crystal, space group, theory, result
Mn3WO6, #148, r2SCAN+U, "unit cell volume (hexagonal axes, Z = 6) 717.0 Å³"
K2MnF5, #2, DFT (PBEsol), unit cell volume (Z = 2) 257.4 Å³
Y3C, #71, r2SCAN+rVV10, unit cell volume (Z = 2) 206.2 Å³
Ga2PAs, #156, DFT-LDA, cell volume V 83.24 Å³; number of atoms in the cell 4
TaNiSb, #194, DFT-LDA, unit cell volume 93.25 Å³; number of formula units Z 2
Hf2TiVO8, #8, DFT (r2SCAN), volume of the conventional unit cell (24 atoms) 313.1 Å³
Rh2Se3, #148, DFT (r2SCAN), unit cell volume (hexagonal axes) 592.8 Å³; number of atoms in the cell 30
Nb6AuIn, #200, DFT (r2SCAN), unit cell volume 145.4 Å³; number of formula units Z 1; volume per atom 18.18 Å³